First-principles data

NdAlGe [#109] by r2SCAN meta-GGA → cell volume 267.0 Å³, number of atoms in the cell 12
CaIr2SiAs [#129] by r2SCAN meta-GGA → cell volume V 173.5 Å³, number of formula units Z 2
LaRhZn2 [Cmcm] by r2SCAN meta-GGA → cell volume V 313.9 Å³, number of formula units Z 4
SiC [P-6m2] by DFT (PBEsol) → conventional cell volume 18.21 Å³, number of formula units Z 1
wolframite-type indium vanadate by WC → cell volume (Z = 2) 133.0 Å³
In5P2Sb3 [#160] by PBE0-1/3 → cell volume (hexagonal axes) 920.5 Å³, number of formula units Z 3
NbW2S4Te2 [#8] by r²SCAN+rVV10 → unit cell volume 378.0 Å³, number of atoms in the cell 18
ZnBeTe2 [P-4m2] by r²SCAN+rVV10 → volume of the unit cell (4 atoms) 100.8 Å³